DFT results

| Formula | Symmetry | Case | Method | Result |
|---|---|---|---|---|
| Mg3FePd12 | P4/mmm | - | DFT-r2SCAN | 3d-projected local density of states at the Fermi level per eV per iron atom 0.86; 4d-projected local density of states at the Fermi level per eV per palladium atom 0.93 |
| K$_{3}$BP$_{2}$(001) | C2/c, monoclinic | outermost layer K, subsurface P, from the bulk band edges | r²SCAN+rVV10 | E$_{vac}$ − E$_{VBM}$ 2.43 eV |
| TiCrB | C2/m, monoclinic | - | DFT-r2SCAN | lightness in the CIE L*a*b* color space 78; a* value 1; b* (CIELAB color) 0.00; metric chroma C*$_{ab}$ 1 |
| Sr$_{2}$NiRhO$_{6}$ | I4/m, tetragonal | calculated at 300 K | r²SCAN+U | lattice heat conductivity 2.2 W/m-K; monoisotopic lattice thermal conductivity 2.2 W/m-K; phonon thermal conductivity κ$_{ph}$ in grains of size 100 nm 2.1 W/m-K; thermal diffusivity due to phonons 0.79 mm²/s; heat capacity at constant volume (C$_{v}$) 2.82 MJ/(m³ K); specific-heat-weighted anharmonic phonon linewidth in percent of frequency 4.5 |
| Ti$_{6}$AlSi | P$\bar{6}$m2, hexagonal | - | DFT-r2SCAN | formation enthalpy -0.38 eV atom⁻¹ |
| Ba$_{2}$Sr(AsO$_{4}$)$_{2}$ | R$\bar{3}$m, rhombohedral | - | DFT-HSE06 | high-frequency dielectric constant 3.14; refractive index 1.77; birefringence magnitude 0.027; below-gap reflectance 0.078; electronic part of the polarisability (α$_{el}$) 19.8 Å³ per formula unit |
| Sc$_{3}$MnAl$_{3}$Si$_{2}$ | P$\bar{6}$2m, hexagonal | - | DFT-r2SCAN | volume 17.0 Å³ per atom |
| La2BiTh2O3NTe | Pmm2 | temperature: 300 | Boltzmann equation in r²SCAN | directionally averaged lattice thermal conductivity κ$_{L}$ at 300 K from the r2SCAN phonon BTE 5.91 W/m-K; lowest directional κ$_{L}$ at 300 K (r2SCAN) 1.98 W/m-K; r2SCAN anisotropy ratio (max/min) of the lattice thermal conductivity κ$_{L}$ at 300 K 4; mean relative phonon linewidth at 300 K (r2SCAN) 1.5 %; wave-like tunneling fraction of the lattice thermal conductivity at 300 K from the Boltzmann transport equation with r2SCAN 3.00 % |